DFT results

Task: estimate the DFT (r2SCAN) result for Na3Mn2S4 [C2].
Answer: unit cell volume 416.3 Å³, number of atoms in the cell 18 and volume per atom 23.13 Å³

Q: What does DFT (PBEsol) give for MgSc2SnO [P4/mmm]?
A: The unit cell volume (Z = 1) is 94.09 Å³.

Task: estimate the DFT (LDA) result for UCo2In [Fm-3m].
Answer: unit cell volume 245.9 Å³ and number of formula units Z 4

Task: estimate the DFT (r2SCAN) result for IrCo4Al5 [P4/mmm].
Answer: unit cell volume (10 atoms) 117.4 Å³

Q: What does DFT (r2SCAN) give for TbTiVN4 [P-1]?
A: The unit cell volume is 382.2 Å³ and the number of atoms in the cell is 28.

Task: estimate the PET-OMat-S (machine-learned potential) result for GaY2BBi4 [P3m1].
Answer: unit cell volume 275.9 Å³ and number of atoms in the cell 8

Q: What does DFT (r2SCAN) give for La2Co5NiCu4 [Cmmm]?
A: The unit cell volume is 358.3 Å³ and the number of atoms in the cell is 24.

Q: What does PBE+D3(BJ) give for AlPSe4 [I222]?
A: The unit cell volume (12 atoms) is 320.3 Å³.

Task: estimate the DFT (PBEsol) result for cobalt aluminide [P2_13].
Answer: unit cell volume 93.86 Å³, number of atoms in the cell 8 and volume per atom 11.73 Å³

Q: What does DFT (r2SCAN) give for BaAg2Al [R-3m]?
A: The unit cell volume (hexagonal axes) is 322.8 Å³, the number of atoms in the cell is 12 and the volume per atom is 26.90 Å³.

Task: estimate the DFT (r2SCAN) result for SrIn2P2 [P6_3/mmc].
Answer: unit cell volume (Z = 2) 264.1 Å³

Q: What does PET-OMAD-S (machine-learned potential) give for Pt6GeSb [I4mm]?
A: The unit cell volume (Z = 2) is 252.9 Å³.

Task: estimate the DFT (r2SCAN) result for La2Co3RuSi4 [P-4m2].
Answer: unit cell volume (10 atoms) 166.2 Å³

Task: estimate the PET-OMAD-S (machine-learned potential) result for ZrTa2 [Fmmm].
Answer: unit cell volume (Z = 4) 225.8 Å³

Task: estimate the DFT (PBEsol) result for LiSe [Immm].
Answer: unit cell volume 150.3 Å³ and number of atoms in the cell 8

Q: What does r²SCAN+D3(BJ) give for triclinic rubrene (C42H28) [P-1] (remark: doubtful: the cell isn't fully relaxed)?
A: The unit cell volume (Z = 1) is 654.4 Å³.